Computed values

With r²SCAN, we obtain for La₂Pd₂Pb (P4/mbm, #127) an intrinsic coherence length ξ0 from r²SCAN of 1367 nm, a London magnetic penetration depth of the defect-free crystal from r2SCAN of 67 nm, a twice the first moment of the Eliashberg function α²F(ω) in r2SCAN of 39 meV², an ω_log (r2SCAN) of 8.1 meV and a depairing current density Jd of the defect-free crystal of 2 MA/cm².